Computed values

[EAM (force field)] CoPdNi₂ (C2/m): unit cell volume = 97.05 Å³, number of atoms in the cell = 8
[DFT-PBEsol] V₁₀Mn (C2/m): unit cell volume = 277.9 Å³, number of atoms in the cell = 22, volume per atom = 12.63 Å³
[DFT-PBEsol] HfN (P6₃/mmc): unit-cell volume = 45.34 Å³, number of formula units Z = 2, volume per atom = 11.33 Å³
[DFT-r2SCAN] Li₃LuI₆ (C2): unit-cell volume (20 atoms) = 677.2 Å³
[r2SCAN+rVV10] VZrS2Se2 (C2/m): unit cell volume = 259.6 Å³, number of atoms in the cell = 12
[DFT-r2SCAN] TaMoC (Pnma): volume of the conventional unit cell = 156.5 Å³, number of formula units Z = 4, volume per atom = 13.04 Å³
[PET-OMat-S (machine-learned potential)] Ti₃Co₄Ag (R3̄m): cell volume (hexagonal axes) = 316.5 Å³, number of atoms in the cell = 24
[PBE+D3(BJ)] NbMoS₂Se₂ (Pm): volume of the unit cell (Z = 2) = 228.8 Å³
[DFT-PBEsol] Ta₂Al₄C₅ (R3̄m): conventional cell volume (hexagonal axes) = 367.6 Å³, number of formula units Z = 3
[DFT-r2SCAN] Pb2Cd2SnS5 (R3m): cell volume (hexagonal axes, 30 atoms) = 707.1 Å³
[DFT-PBE] CdHgMgZnSe₄ (Aem2): unit-cell volume = 882.7 Å³, number of formula units Z = 4
[DFT-r2SCAN] Lu₇TiPt₁₆Cu₈ (P4/mmm): unit-cell volume (32 atoms) = 507.5 Å³
[DFT-HSE06] Ni2PtMn (P4/mmm): cell volume = 53.33 Å³, number of atoms in the cell = 4
[DFT-r2SCAN] Pt₅TlP (P4/mmm): cell volume (7 atoms) = 112.8 Å³
[DFT-PBEsol] Na₂NiCl₄ (I4₁/amd): cell volume (28 atoms) = 631.7 Å³
[r2SCAN+rVV10] Zr₆CO₈Se₂ (P3̄m1): cell volume V (17 atoms) = 231.0 Å³, volume per atom = 13.59 Å³
[DFT-r2SCAN] Rb₂OTe (Cmc2₁): volume of the unit cell = 1529 Å³, number of formula units Z = 12
[DFT-r2SCAN] Sc₅Si₃ (P6₃/mcm): unit cell volume (16 atoms) = 314.2 Å³
[HSEsol+SOC] HfSn₂ (Cmcm): volume of the conventional unit cell (12 atoms) = 263.4 Å³
[MACE-MPA-0 (machine-learned potential)] ordered Na₀.₅Li₀.₅VS₂ (P3̄m1): unit cell volume (8 atoms) = 128.1 Å³
[SCAN+rVV10] Na₂InGaTe₄ (I4̄2m): volume of the conventional unit cell = 566.9 Å³, number of formula units Z = 2
[HSE12] RuNi₆Cu (P4/mmm) (remark: doubtful: it relaxed to a cell whose proportions differ from the given one's by over 8%): unit cell volume = 96.88 Å³, number of formula units Z = 1
[DFT-r2SCAN] RbAuBr₄ (P2₁/c): unit-cell volume = 415.4 Å³, number of formula units Z = 2
[DFT-r2SCAN] Mg4V3O10(AsO4) (Cm): unit-cell volume = 528.0 Å³, number of atoms in the cell = 44
[DFT-r2SCAN] NaLi₂TlF₆ (R3): unit-cell volume (hexagonal axes, Z = 3) = 351.0 Å³
[DFT-PBEsol] CrFeB₂ (Pmc2₁): conventional cell volume (Z = 2) = 64.53 Å³
[N12] K₂MnI₆ (Fm3̄m): unit-cell volume = 1391 Å³, number of atoms in the cell = 36
[r2SCAN+U] ZnCoF₄ (P2₁/c): cell volume V = 139.4 Å³, number of atoms in the cell = 12
[SevenNet-0 (machine-learned potential)] InNaSe (P4/mmm): volume of the unit cell (Z = 1) = 99.15 Å³
[PET-MAD-S 1.6 (machine-learned potential)] Mg3ZnO4 (Pm-3m): cell volume V = 75.11 Å³, number of formula units Z = 1
[PBE+D3(BJ)] Ga₄N₂PAs (Imm2): cell volume V = 319.8 Å³, number of atoms in the cell = 16
[DFT-r2SCAN] Cu₃Ga (P6₃/mmc): unit cell volume (8 atoms) = 96.88 Å³, volume per atom = 12.11 Å³